1. RuV3 (110) surface in Fm-3m, 10.4 Å slab: HSE density of states within about 0.2 eV of the Fermi energy 0.657 states/eV per atom